{"formula": "tetragonal Al4Ge2IrY2", "sg": "I4/mmm", "xc": "r²SCAN", "dip position in the reflection spectrum [nm]": 600, "reflectivity at the dip [%]": 41}
{"formula": "tetragonal Y3Zn2", "sg": "P4/mmm", "xc": "r²SCAN", "dip position in the reflection spectrum [nm]": 400, "reflectivity at the dip [%]": 46}